DFT results

r2SCAN+rVV10 and r2SCAN predicts that BaPdTe (I41md) has a mean electronic permittivity of 10.70. DFT-r2SCAN predicts that Cu2SiSeS2 (Imm2) has a mean electronic permittivity of 8.69.